Calculated properties

Calculations on Y4O4S3 (Amm2) with r2SCAN yield a mean phonon frequency (Y) of 185 cm-1, a mean phonon frequency (O) of 430 cm-1 and a mean phonon frequency (S) of 221 cm-1. With r2SCAN, we obtain for ZrAl8C7 (R-3m) a mean phonon frequency (Zr) of 184 cm-1, a mean phonon frequency (Al) of 366 cm-1 and a mean phonon frequency (C) of 601 cm-1. With r²SCAN+rVV10, we obtain for Bi2SbSe3 (P-3m1) a mean phonon frequency (Bi) of 72 cm-1, a mean phonon frequency (Sb) of 108 cm-1 and a mean phonon frequency (Se) of 120 cm-1. Calculations on Li6TeO6 (R-3) with r2SCAN yield a mean phonon frequency (Li) of 403 cm-1, a mean phonon frequency (Te) of 259 cm-1 and a mean phonon frequency (O) of 442 cm-1.